We ran r²SCAN+U on NaNiAsO4 (space group R-3, #148) and found that its max. atomic moment is 1.71 μ_B, its net magnetization is 0.00 T and its magnetic energy difference ΔE = E_other − EFM (lowest-energy other order) is -3 meV per magnetic atom.